First-principles data

Crystal, Symmetry, Case, Method, Remark, Result
chalcopyrite GaAlN2, -, Al-site Mg, HSE06, further charges may be stable, acceptor ionization energy (0/-) 0.55 eV; (0/-) thermodynamic transition level below the conduction band edge 3.68 eV
Dy5Mo2O12, C2, -, r²SCAN+U, -, E(VB) − E(VB−1) in the spin channel of the valence-band maximum 0.79 eV
cobalt diphosphide, Pa-3, -, r2SCAN, -, volume 13.2 A^3/atom
lead monoxide, Cmcm, -, r²SCAN+rVV10, -, electric field gradient V_zz at Pb -47.2 ×10²¹ V/m²; quadrupole asymmetry parameter for lead 0.02; electric field gradient V_zz at O 1.01 ×10²¹ V/m²; quadrupole asymmetry parameter for oxygen 0.23; magnitude of e²qQ/h at the O site 0.625 MHz; highest-frequency O NQR line 0.185 MHz
Re2SeS3, P-1, -, r²SCAN+rVV10, -, hole effective mass along a direction 16° from [11−1] 0.95 m_e; hole effective mass along a direction 18° from [111] 1.2 m_e; m_h at 15° to [100] 2.2 m_e
stannite copper cadmium tin selenide, I-42m, "Sn monovacancy, at the chemical potential limit most favorable to the defect", r²SCAN with HSE06 band edges, -, "E_f(q = +2, E_F = E_VBM) 2.24 eV; E_f(q = +1, E_F = E_VBM) 2.57 eV"
BeIn2S4, Fd-3m, "wavelength: 355, thickness: 2000, diameter: 50, bias: 3, gap: HSE06, bands: semilocal", "HSE06, with r²SCAN's spin-orbit correction", -, calculated band gap energy E_g of the photodiode material 2.27 eV
CdCl2-type nickel diiodide, R-3m, temperature: 300 K, r²SCAN+U+rVV10, -, intragrain lattice thermal conductivity along a for a grain size of 100 nm 5.0 W m⁻¹ K⁻¹; intragrain lattice thermal conductivity along b for a grain size of 100 nm 5.0 W m⁻¹ K⁻¹; lattice thermal conductivity along the c axis within a single 100 nm grain 0.48 W m⁻¹ K⁻¹
Sr3Fe2O4Cl2, I4/mmm, -, r²SCAN+U, without LO-TO splitting, top zone-centre optical mode 521 1/cm
CsNaC2, Pbcm, "neutral H interstitial, 32-atom cell", r²SCAN+D3(BJ), -, calculated widest band gap in the vicinity of the Fermi level 3.098 eV; calculated ε(lowest unoccupied) − ε(highest occupied) 0.000 eV
Ba3Sr3As2N2(11-20) surface, P6_3/mmc, -, r²SCAN+rVV10, may be polar, surface formation energy 1.20 J m⁻²
Rb2CuBr2Cl2, Cmce, "(100) surface, ending in Br over Rb, from the bulk band edges", r²SCAN+rVV10, -, surface ionization potential 5.34 eV
Mn7Fe9, Pm-3m, "Fe-site Mo (next to 8 Fe), 1 of 18 replaced", r2SCAN, doubtful: it includes the strain energy of another functional's geometry, ΔE_sub -0.12 eV
oxonium hydrogen sulfate, P2_12_12_1, -, HSE06, -, calculated E_g 7.99 eV
LaMoN3, P21/m, -1% biaxial strain in the (001) plane, HSE06, -, maximum first-shell La–neighbour separation r_max 2.524 angstrom
C10H22MgN4O16P4, P-1, -, r²SCAN+rVV10, -, electric field gradient V_zz at Mg -0.96 ×10²¹ V/m²; quadrupole asymmetry parameter for magnesium 0.56; magnitude of e²qQ/h at the Mg site 4.63 MHz; highest-frequency Mg NQR line 1.32 MHz
Y3HfZn2Al6, R3m, lattice parameters set to HfSc3Zn2Al6 values, PBEsol, -, calculated E_g 0.00 eV
akimotoite (magnesium metasilicate), -, O monovacancy, r²SCAN with HSE06 band edges, -, zero-phonon line energy E_ZPL for capture of a hole by the defect with charge 0 4.21 eV; Franck–Condon relaxation energy on hole trapping by the 0 charge state 1.85 eV; avg. phonon energy (h⁺ capture at q = 0) 73 meV; lower-bound Huang-Rhys factor for capture of a hole by the defect with charge 0 25.2; classical NMP hole-capture barrier (initial charge state 0) 0.76 eV; peak emission energy E_em for hole capture at charge 0 (if radiative) 2.37 eV
Mg2SiSe4, I-42m, at 300 K, r²SCAN+rVV10, -, ω at 50% κ_ph accumulation (100 nm grains) 48 1/cm; ω at 90% κ_ph accumulation (100 nm grains) 134 1/cm
Ba2YV3O11, P21/c, -, r²SCAN shifted to the HSE06 gap, -, optical absorption edge at 1 μm⁻¹ (direct transitions only) 5.13 eV; calculated optical absorption onset relative to E_g 0.05 eV; optical absorption edge at 10 μm⁻¹ (direct transitions only) 5.25 eV; direct absorption coefficient at 589 nm 0.00 per μm; ideal PCE at 0.5 μm absorber thickness (direct transitions only) 0.0 %
MoNi12Ge3, P4/mmm, -, r2SCAN, -, occupation n_4d per Mo atom 5.4; barycentre of the filled part of the Mo 4d band referenced to the Fermi energy -3.90 eV; occupation n_3d per Ni atom 8.9; barycentre of the filled part of the Ni 3d band referenced to the Fermi energy -2.32 eV; occupation n_4s per Ge atom 1.5; barycentre of the filled part of the Ge 4s band referenced to the Fermi energy -10.09 eV
MgHgSe2, Cm, p-type carriers, HSE06 + spin-orbit coupling, -, thermopower at 300 K for a doping level of 1e+18 cm⁻³ 473 μV/K; thermopower at 300 K for a doping level of 1e+19 cm⁻³ 283 μV/K; thermopower at 300 K for a doping level of 1e+20 cm⁻³ 136 μV/K; thermopower at 300 K for a doping level of 1e+21 cm⁻³ 52 μV/K
RbCsSc2Se4, P-6m2, on the lattice of RbCsSc2S4, mTASK, -, calculated direct band gap 3.300 eV
Sr7CaPt2O12, R32, -, r²SCAN shifted to the HSE06 gap, -, refractive index n (λ → ∞) 2.02; ion-clamped dielectric constant 4.10; n(589 nm) 2.07; Δn(λ → ∞) 0.044; birefringence at a wavelength of 589 nm 0.048; Abbe's number 28
CoVO4, C2/m, -, r²SCAN+U, -, energy above the ground-state hull 38 meV atom⁻¹; mass per unit volume 4.54 g/cm3
GdAgS2, R-3m, -, r2SCAN, -, conduction-band effective mass 1.01 m_e
Ca2MgN2(100) surface, P2_1/c, -, r2SCAN, -, surface formation energy 0.69 J m⁻²
Ca3Si2, P4/mbm, -, r2SCAN, -, formation energy -0.49 eV per atom
GeSiH2(110) surface, P2_13, -, r2SCAN, -, surface formation energy 0.54 J m⁻²
Y6InBiO2, Fm-3m, "+1% [110] uniaxial strain, lateral dimensions fixed", HSE06, -, electronic density of states near the Fermi level (within about 0.2 eV) 0.811 states/eV per atom; total energy per atom referenced to zero strain 0.883 meV atom⁻¹; uniaxial stress σ (positive in tension) 1.110 GPa
HfAuAg, P4/nmm, -, PBEsol, -, formation energy -0.33 eV per atom
PdCuZn6, C2/m, -, r2SCAN, -, occupation n_4d per Pd atom 9.6; barycentre of the filled part of the Pd 4d band referenced to the Fermi energy -3.35 eV; occupation n_3d per Cu atom 9.8; barycentre of the filled part of the Cu 3d band referenced to the Fermi energy -3.30 eV; occupation n_3d per Zn atom 10; barycentre of the filled part of the Zn 3d band referenced to the Fermi energy -7.74 eV